DFT results

At the HSE06 level, GdLaO2Se (#156) (remark: another spin order may be lower) shows a net magnetic moment of 7.0 μB per formula unit.
According to r2SCAN+U, FeO16Sn3Ti4 (#12) has a net magnetic moment of 0.00 μB per formula unit.
According to r2SCAN+U+rVV10, clinopyroxene GeMnO3 has a net magnetic moment of 0.00 μB per formula unit.
According to r2SCAN+rVV10, F4K2OTe (#63) has a net magnetic moment of 0.00 μB per formula unit.
According to r2SCAN+rVV10, BaCaCl4 (#19) has a net magnetic moment of 0.00 μB per formula unit.
According to PBE0, LiNbO3-type LiO3Ta has a net magnetic moment of 0.00 μB per formula unit.
At the r2SCAN+U level, AgFe3(CO3)4 (R32) shows a net magnetic moment of 0.00 μB per formula unit.
According to r2SCAN+U, Li2NiMoO4 (C2/c) has a net magnetic moment of 0.00 μB per formula unit.
According to r²SCAN, AgGa2O6Zr (#15) has a net magnetic moment of 0.00 μB per formula unit.
According to r2SCAN+D4, Cd2Cl2Se (#164) has a net magnetic moment of 0.00 μB per formula unit.
At the r2SCAN-L level, Mo2O8TaV (#156) (remark: another spin order may be lower) shows a net magnetic moment of 1.53 μB per formula unit.
At the r2SCAN+rVV10 level, Ca4YTe5 (I4/mmm) shows a net magnetic moment of 0.00 μB per formula unit.
According to PBE, Cr2Li4Sc5 (#55) (remark: another spin order may be lower) has a net magnetic moment of 5.0 μB per formula unit.
According to r²SCAN, Co5Si3 (#193) has a net magnetic moment of 4.71 μB per formula unit.
According to HSE06, O5Sb2Sr2 (#11) has a net magnetic moment of 0.00 μB per formula unit.
At the HSE06 level, Tb7RhBr12 (R-3) (remark: 4f moments left out) shows a net magnetic moment of 0.00 μB per formula unit.